Simulation summary

cubic yttrium aluminum fluoride YAlF6 in Fm-3m, no. 225 / r2SCAN shifted to the HSE06 gap / onset of direct absorption at 10 per μm 10.50 eV / direct absorption at 589 nm 0.00 per μm / efficiency of an ideal solar cell 0.5 μm thick by direct absorption 0.0 %
cubic cesium rubidium tungsten fluoride Cs2RbWF6 in Fm-3m, no. 225 / r2SCAN+U shifted to the HSE06 gap / onset of direct absorption at 10 per μm 8.20 eV / direct absorption at 589 nm 0.00 per μm / efficiency of an ideal solar cell 0.5 μm thick by direct absorption 0.0 %
cubic radium cadmium molybdenum oxide Ra2CdMoO6 in Fm-3m, no. 225 / r2SCAN shifted to the HSE06 gap / onset of direct absorption at 10 per μm 4.07 eV / direct absorption at 589 nm 0.00 per μm / efficiency of an ideal solar cell 0.5 μm thick by direct absorption 0.1 %
cubic Ba2CrSbO6 in Fm-3m, no. 225 / r2SCAN+U shifted to the HSE06 gap / onset of direct absorption at 10 per μm 4.89 eV / direct absorption at 589 nm 0.00 per μm / efficiency of an ideal solar cell 0.5 μm thick by direct absorption 0.3 %
Sr2CaWO6 in Fm-3m / r2SCAN shifted to the HSE06 gap / onset of direct absorption at 10 per μm 4.87 eV / direct absorption at 589 nm 0.00 per μm / efficiency of an ideal solar cell 0.5 μm thick by direct absorption 0.0 %
cubic rubidium uranium zirconium oxide Rb2UZrO6 in Fm-3m, no. 225 / r2SCAN shifted to the HSE06 gap + spin-orbit coupling / onset of direct absorption at 10 per μm 4.35 eV / direct absorption at 589 nm 0.00 per μm / efficiency of an ideal solar cell 0.5 μm thick by direct absorption 1.0 %
B3 MgSe / r2SCAN+rVV10 shifted to the HSE06 gap / onset of direct absorption at 10 per μm 4.74 eV / direct absorption at 589 nm 0.00 per μm / efficiency of an ideal solar cell 0.5 μm thick by direct absorption 0.6 %
cubic rubidium zinc tin fluoride Rb2ZnSnF6 in Fm-3m, no. 225 / r2SCAN shifted to the HSE06 gap / onset of direct absorption at 10 per μm 5.11 eV / direct absorption at 589 nm 0.00 per μm / efficiency of an ideal solar cell 0.5 μm thick by direct absorption 0.0 %